Calculated properties

formula	space group	method	remark	result
SrAl	Cmcm	MS1	doubtful: it relaxed to a cell whose proportions differ from the given one's by over 8%	unit cell volume (8 atoms) 268.3 Å³
NiAuIn	P63/mmc	PBEsol	-	unit cell volume (6 atoms) 98.15 Å³
orthorhombic NiTiO₂Br₂	Pmm2	rev-vdW-DF2	-	unit cell volume 106.2 Å³; number of atoms in the cell 6
triclinic CaSeO₂	P1	optB86b-vdW	-	unit cell volume 194.0 Å³; number of formula units Z 3
trigonal Cd₂SnSSe₂	P-3m1	PET-OMAD-S (machine-learned potential)	-	unit cell volume 136.2 Å³; number of atoms in the cell 6
C10Cl8	P21/c	r2SCAN+rVV10	-	unit cell volume (72 atoms) 1233 Å³
2H-elemental silicon	-	LDA	-	unit cell volume 78.41 Å³; number of atoms in the cell 4; volume per atom 19.60 Å³
ZrTaN2	P4/mmm	r2SCAN	-	unit cell volume 45.12 Å³; number of atoms in the cell 4
Cs2ZnTiSe4	Fddd	r2SCAN+rVV10	-	unit cell volume 2118 Å³; number of atoms in the cell 64
monoclinic SnS (stannous sulfide)	P2₁/m	vdW-DF-cx	-	unit cell volume 93.60 Å³; number of atoms in the cell 4
Pb3VO4(PO4)	R3m	r2SCAN+rVV10	-	unit cell volume (hexagonal axes, Z = 3) 540.5 Å³; volume per atom 13.86 Å³
WCrAs4	C2/m	r2SCAN	-	unit cell volume (24 atoms) 403.9 Å³